Calculated properties

r²SCAN+rVV10 and r²SCAN gives defect chalcopyrite mercury selenogallate (space group I-4) a conduction-band Fröhlich electron–phonon coupling constant of 0.516, a conduction-band polaron binding energy of 10 meV, an effective mass of the electron polaron of 0.15 m0, a valence-band Fröhlich constant of 1.01, a polaronic binding energy of a hole of 20 meV and an effective mass of the hole polaron of 0.71 m0.